Simulation summary

YMg2Au4In [R-3m] by r²SCAN -> resistivity times mean free path along worst axis 13.7 ×10⁻¹⁶ Ω m²
PaScK2Te4 [P2/m, No. 10] by r²SCAN+rVV10 -> states at Fermi level with spin-orbit coupling 0.39 per eV per atom
Cr2Ca2O7 [P-1, No. 2] by r²SCAN+U -> mean phonon frequency 371 cm-1, Debye temperature of the mean phonon frequency 713 K, widest phonon gap 118 cm-1, zero point energy 69.1 meV/atom, isochoric specific heat at 298 K 0.698 J/(g K)
Au4Cu2Ca [I4/mmm, No. 139] by r²SCAN -> states at Fermi level with spin-orbit coupling 0.37 per eV per atom
BiSr [P63/mmc, No. 194] by r²SCAN+rVV10 -> mean Bader basin volume (Sr) 22.7 Å³, mean Bader basin volume (Bi) 55.5 Å³
K2Cu2UTe4 [C2/m] by r²SCAN+rVV10 -> volume 29.7 Å³ per atom
BiMgRb [P4/nmm, No. 129], -1.5% isotropic strain within the (110) plane by mBEEF -> energy relative to the unstrained cell 2.441 meV/atom, mean in-plane stress, positive in tension -0.695 GPa
Sn2Mg2Ca [I4/mmm, No. 139] by r²SCAN -> colour CIELAB (L*) 79, colour CIELAB (a*) 0.00, colour CIELAB (b*) 6, colour CIELAB (C*) 6